Computed values

| Formula | Functional | Remark | VBM of the bottom layer relative to the top layer [eV] |
|---|---|---|---|
| WSeS/PtSe₂ vdW heterojunction | r2SCAN+rVV10 with HSE06 band edges | this method failed a lab check: barrier for holes | 0.0522 |
| GeS/PdS₂ vdW heterojunction | r2SCAN+rVV10 with HSE06 band edges | this method failed a lab check: barrier for holes | -0.651 |
| WSi₂N₄/Bi₂Te₂Se vdW heterojunction | r2SCAN+rVV10 with HSE06 band edges | this method failed a lab check: barrier for holes | 0.0886 |
| PbI₂/SiH vdW heterojunction | r2SCAN+rVV10 with HSE06 band edges | this method failed a lab check: barrier for holes | 1.23 |